crystal & symmetry & theory & unit-cell volume (19 atoms) [Å³] \\
\hline
Ti$_6$CBr$_{12}$ & P$\bar{1}$ & r²SCAN+U+rVV10 & 463.2 \\